Computed values

PBE+D3(BJ) predicts that Al2B2N2AsP (Pmm2, No. 25) has a conventional cell volume (Z = 1) of 115.9 Å³.
DFT (r2SCAN) predicts that MnAl2PbO6 (manganese aluminum lead oxide) (R3, No. 146) (remark: not the ground state) has a unit cell volume (hexagonal axes, Z = 3) of 309.3 Å³.